Computed values

We ran r2SCAN on FeCu4Zn5 (P4/mmm) and found that its energy above the convex hull is 27 meV atom⁻¹, its crystal binding energy relative to isolated atoms is 2.84 eV per atom, its total density of states (TDOS) at E_F is 0.30 per eV per atom, its band value of the electronic specific heat coefficient is 7.0 mJ/(mol K²) and its volumetric mass density is 8.48 g/cm3.